Simulation summary

compound, space group, method, result
KO2Sc, #166, DFT-HSE06, electronic dielectric constant 3.39; lowest optical phonon frequency at Γ 125 1/cm; maximum zone-center phonon frequency with LO-TO splitting 624 1/cm
Ca2SbI, R-3m, DFT-r2SCAN, electronic dielectric constant 6.12
AgCuS2Tl2, #11, DFT-r2SCAN, electronic dielectric constant 10.81; lowest optical phonon frequency 19 1/cm; maximum zone-center phonon frequency with LO-TO splitting 318 1/cm; frequency ω for in-phase motion of copper and its periodic copies 135 1/cm
potassium sulphate (K2SO4), #62, DFT-r2SCAN, electronic dielectric constant 2.28; lowest optical phonon frequency 47 1/cm; maximum zone-center phonon frequency with LO-TO splitting 1189 1/cm; width of the range with a negative dielectric constant within the 770–1250 cm⁻¹ window 47 1/cm
indium monosulfide (InS), #166, DFT-r2SCAN, electronic dielectric constant 11.09; lowest optical phonon frequency at Γ -32 1/cm; maximum zone-center phonon frequency with LO-TO splitting 268 1/cm; average Born effective charge of In 3.42 e; largest principal refractive index 3.71
Hg2MoO8Te2, #15, DFT-HSE06, electronic dielectric constant 2.94; lowest optical phonon frequency at Γ 11 1/cm; maximum zone-center phonon frequency with LO-TO splitting 1014 1/cm
B2O6S, #122, DFT-r2SCAN, electronic dielectric constant 2.73
BiSeI, Pnma, DFT-r2SCAN, electronic dielectric constant 10.37
LiScSe2, P3m1, DFT-r2SCAN, electronic dielectric constant 6.17; lowest optical phonon frequency at Γ 110 1/cm; maximum zone-center phonon frequency with LO-TO splitting 432 1/cm; lowest IR-active phonon frequency 110 1/cm; static birefringence 1.45
B3Na3O9Sm2, #38, DFT-r2SCAN, electronic dielectric constant 3.00; lowest optical phonon frequency at Γ 45 1/cm; maximum zone-center phonon frequency with LO-TO splitting 1402 1/cm; mean wavenumber of the polar vibrational modes 141 1/cm
Cs3NbF8, I-42m, DFT-r2SCAN, electronic dielectric constant 2.38; lowest optical phonon frequency at Γ 48 1/cm; maximum zone-center phonon frequency with LO-TO splitting 568 1/cm; mean wavenumber of the polar vibrational modes 72 1/cm
Li2O11Si5, #5, DFT-r2SCAN, electronic dielectric constant 2.22
digallium pentatelluride (Ga2Te5), #87, DFT-r2SCAN, electronic dielectric constant 13.07
monoclinic nickel diphosphide, #15, DFT-r2SCAN, electronic dielectric constant 21.81; lowest optical phonon frequency at Γ 120 1/cm; maximum zone-center phonon frequency with LO-TO splitting 470 1/cm
BiO8Sb2Y, #5, DFT-r2SCAN, electronic dielectric constant 4.55; lowest optical phonon frequency at Γ 103 1/cm; maximum zone-center phonon frequency with LO-TO splitting 733 1/cm; mean wavenumber of the polar vibrational modes 179 1/cm
Li8GeO6, P63cm, DFT-r2SCAN, electronic dielectric constant 2.76; lowest optical phonon frequency at Γ 120 1/cm; maximum zone-center phonon frequency with LO-TO splitting 820 1/cm; mean wavenumber of the polar vibrational modes 363 1/cm